Simulation summary

- trirutile iron(II) tantalate, T = 600 K: r2SCAN+U median free path (heat carriers) 9.4 nm, median speed (heat carriers) 2.9 km/s, median lifetime (heat carriers) 2.6 ps
- Pr(OH)3 (P63/m): DFT-r2SCAN electron density of states mass 0.59 m_e, effective density of conduction states at 300 K 1.1e+19 per cm³, distance to the next conduction band 1.54 eV, hole mass 1.4 m_e, hole density of states mass 1.5 m_e, effective density of valence states at 300 K 4.8e+19 per cm³
- Ca₄BiS₂Cl (I4/mmm, no. 139): WC energy of formation -1.87 eV/atom
- PbSn3O8 (Immm), bands: hse06, direction: fastest, kelvin: 300, field: 300, length: 50: ensemble Monte Carlo (on r2SCAN's valleys corrected by HSE06) maximum drift velocity of electrons 2.92 10⁷ cm/s, field at which electrons reach 90% of their maximum velocity 170 kV/cm, drift velocity of electrons at 300 kV/cm 2.76 10⁷ cm/s, mean energy of electrons at 300 kV/cm 1.081 eV, mean velocity of electrons over their first 50 nm at 300 kV/cm 3.34 10⁷ cm/s, electron mobility along the field by Monte Carlo 470 cm²/(V s)
- CeTa₄O₁₂ (I4/mmm, no. 139): DFT-r2SCAN nearest neighbours (Ta–O) 1.94 Å, nearest neighbours (Ce–O) 2.40 Å
- KHI2 (I4/mcm), +1.5% biaxial strain in the (001) plane: DFT-HSE06 volume 36.9 Å³/atom
- TaPd₈Al₂ (C2/m, no. 12): DFT-r2SCAN mean Bader basin volume (Ta) 13.0 Å³, mean Bader basin volume (Pd) 17.2 Å³, mean Bader basin volume (Al) 6.2 Å³
- manganese phosphorus trisulfide (MnPS₃) (R3̄, no. 148): r2SCAN+rVV10 bulk over shear modulus 1.65, longitudinal sound speed 4.43 km/s, transverse sound speed 2.56 km/s, mean sound speed 2.85 km/s, Debye temperature 311 K, minimum lattice thermal conductivity 0.71 W/(m K)
- Y₂Ag₂Al₃ (Cmcm, no. 63): DFT-r2SCAN permittivity at 633 nm (ε1) -0.92, permittivity at 633 nm (ε2) 17
- YMoN₂ (Pnma, no. 62), temperature: 300, mass of: Mo, mass: 183.8: Boltzmann equation in r2SCAN, with Mo's mass set to 183.8 mean width of the phonons, as a share of their frequency, at 300 K by the Boltzmann equation in r2SCAN, with one element's mass changed 0.53 %, share of the lattice thermal conductivity that is tunnelling between modes at 300 K by the Boltzmann equation in r2SCAN, with one element's mass changed 1.03 %, share of the heat-carrying phonons' scattering that is by four-phonon collisions at 300 K by the Boltzmann equation in r2SCAN, with one element's mass changed 2.1 %, free path beyond which half of the heat is carried at 300 K by the Boltzmann equation in r2SCAN, with one element's mass changed 53.9 nm
- La₂RhSi₃ (P6/mmm, no. 191): DFT-r2SCAN density of states within about 0.4 eV of the Fermi level 0.429 states/eV per atom
- Se₀.₆₁Sb₀.₂₉Ge₀.₁ glass: r2SCAN+rVV10 (remark: a learned potential made the glass) density 4.924 g/cm³, Young's modulus 18.603 GPa, mean coordination 2.617, mean bond length 2.570 Å, formation energy -0.198 eV/atom
- AlAsS₄ (I4̄, no. 82): TM volume 23.0 Å³/atom
- HfTaAu (P4/nmm, no. 129): DFT-HSE06 density of states within about 0.2 eV of the Fermi level 0.523 states/eV per atom
- ZnMgOx glass (Zn:Mg = 76:24): r2SCAN+rVV10 (remark: a learned potential made the glass; this method failed its lab check; its conductivities tend to be low) Allen-Feldman thermal conductivity at 300 K 0.796 W/(m K), thermal diffusivity at 300 K 0.294 mm²/s
- Y₂Zr₃Ga₄ (P2₁/c, no. 14): DFT-r2SCAN resistivity times mean free path along worst axis 52.6 ×10⁻¹⁶ Ω m², spin polarisation of current 60 %
- YCu5Al7 (Imm2): DFT-r2SCAN colour CIELAB (L*) 83, colour CIELAB (a*) 0.00, colour CIELAB (b*) 0.00, colour CIELAB (C*) 0.00
- Ta₄BTe₅ (C2/m, no. 12): DFT-r2SCAN unscreened plasma energy of free electrons 2.41 eV, least unscreened plasma energy over polarisations 1.20 eV, lowest plasmon 19.29 eV, sunlight absorbed by an opaque piece 55 %, daylight through a 10 nm film 35 %, width of hyperbolic range 0.23 eV
- double perovskite Ca₂AlTaO₆, T = 600 K: DFT-r2SCAN frequency below which heat is carried in 100 nm grains (50%) 92 cm-1, frequency below which heat is carried in 100 nm grains (90%) 412 cm-1
- CaAgAu (Imm2, no. 44): DFT-r2SCAN absorption of a small sphere in water (400 to 700 nm) 32 μm²/μm³, absorption of a small sphere in water (700 to 1350 nm) 8.3 μm²/μm³
- HfGa2-type TiAl₂: PBEsol+DMFT largest lasting moment of a d shell in the paramagnet 0.110 μB, largest instantaneous moment of a d shell 1.651 μB
- ordered Ba₀.₈Ca₀.₂Te (I4/mmm, no. 139), at the lattice parameters of Sr₄CaTe₅: HLE16 calculated smallest direct gap 2.467 eV
- Pb₃TiO₅ (P2₁, no. 4): DFT-r2SCAN distance to the next valence band 0.14 eV
- beta-Ga2O3 (C2/m), holes: HSE06 + SOC Seebeck coefficient at 300 K (doping 1e+18 per cm³) 752 μV/K, Seebeck coefficient at 300 K (doping 1e+19 per cm³) 554 μV/K, Seebeck coefficient at 300 K (doping 1e+20 per cm³) 356 μV/K, Seebeck coefficient at 300 K (doping 1e+21 per cm³) 164 μV/K